ordered Zr0.75Ti0.25O2 [P-43m], -2.4% biaxial strain in the (001) plane | MN15-L (remark: doubtful) | reciprocal of the direction-averaged inverse hole effective mass 2.677 m₀
YK2SbTe4 [P2/m] | PBEsol (remark: doubtful) | reciprocal of the direction-averaged inverse hole effective mass 0.493 m₀
AlNa2H5 [P4/mmm] | N12 | reciprocal of the direction-averaged inverse hole effective mass 0.963 m₀ | VRH shear modulus G 10.19 GPa | modulus of elasticity (Hill average) 26.88 GPa | C11 52.51 GPa | C12 0.23 GPa
CaNaAs [F-43m], on the lattice of NaCaP | LDA (remark: doubtful) | reciprocal of the direction-averaged inverse hole effective mass 3.101 m₀
Cd6S2Se3Te [Pm] | r2SCAN | reciprocal of the direction-averaged inverse hole effective mass 0.304 m₀
CsRbC2N2 [Pc], 2 + 2 superlattice | r2SCAN | reciprocal of the direction-averaged inverse hole effective mass 3.056 m₀ | median energy of optical transitions 11.05 eV
Cu3TaS3Te [R3m], +1% uniaxial strain along [1-100] | r2SCAN | reciprocal of the direction-averaged inverse hole effective mass 0.635 m₀ | E_strain 0.340 meV atom⁻¹ | uniaxial stress (+ tensile, − compressive) 0.592 GPa
C4Br2F6Te [C2/c], at 1.5 GPa | r2SCAN+rVV10 | reciprocal of the direction-averaged inverse hole effective mass 1.782 m₀
MgLi2SiS2Te2 [C2] | PBEsol | reciprocal of the direction-averaged inverse hole effective mass 1.505 m₀ | VRH shear modulus G 13.56 GPa | modulus of elasticity (Hill average) 36.22 GPa | Poisson's ratio νH in the Hill approximation 0.335 | polycrystalline P-wave velocity 4.072 km s⁻¹
SiC [P3m1], -2% biaxial strain in the (11-20) plane | MGGAC | reciprocal of the direction-averaged inverse hole effective mass 0.568 m₀ [lab value: unstrained SiC (alpha, wurtzite, P63mc): hole mass 1 m_e (300 K)]
ordered Ga0.5Al0.5As0.75Sb0.25 [R3m] | MS2 | reciprocal of the direction-averaged inverse hole effective mass 0.219 m₀
Al2InAsP2 [P3m1] | MS1 | reciprocal of the direction-averaged inverse hole effective mass 0.296 m₀
AlAuS2 [Pccm] | r2SCAN+rVV10 | reciprocal of the direction-averaged inverse hole effective mass 0.314 m₀ | relative total energy (R-3m phase taken as zero) 61.80 meV atom⁻¹
C5H12Cl2N2Pd [P212121], at 4.5 GPa | r2SCAN+rVV10 (remark: doubtful: two programs disagree under rVV10) | reciprocal of the direction-averaged inverse hole effective mass 5.457 m₀
BeCd3Se2Te2 [Pmm2] | r2SCAN | reciprocal of the direction-averaged inverse hole effective mass 0.255 m₀ | median energy of optical transitions 5.109 eV
Al2SrS2Se2 [Cccm] | rMGGAC | reciprocal of the direction-averaged inverse hole effective mass 0.835 m₀
Ag2PbGeO4 [I222], at 4 GPa | vdW-DF-C09 | reciprocal of the direction-averaged inverse hole effective mass 0.831 m₀
C6H4ClN3 [P-1] | r2SCAN+rVV10 (remark: doubtful) | reciprocal of the direction-averaged inverse hole effective mass 4.028 m₀
InHgTlBr6 [P312] | PBEsol | reciprocal of the direction-averaged inverse hole effective mass 0.754 m₀ | VRH shear modulus G 5.05 GPa | modulus of elasticity (Hill average) 13.85 GPa | C11 34.10 GPa | C12 21.27 GPa | C13 13.38 GPa
K2NiF4-type strontium orthotitanate, +4.5% shear strain between [110] and [001] | SOGGA11 (remark: doubtful) | reciprocal of the direction-averaged inverse hole effective mass 1.836 m₀
MnRb3Cl5 [I4/mcm] | PBEsol (remark: doubtful) | reciprocal of the direction-averaged inverse hole effective mass 4.550 m₀
VMgI4 [R-3m] | r2SCAN+rVV10 | reciprocal of the direction-averaged inverse hole effective mass 3.814 m₀ | maximum local spin moment 2.821 μ_B
KIBr2 [P63/mmc] | LDA | reciprocal of the direction-averaged inverse hole effective mass 1.562 m₀ | C11 11.87 GPa | C12 10.04 GPa | C13 15.11 GPa | C33 31.71 GPa
TlRbLi2TeSe [Pm], +1.5% biaxial strain in the (001) plane | r2SCAN (remark: doubtful) | reciprocal of the direction-averaged inverse hole effective mass 0.524 m₀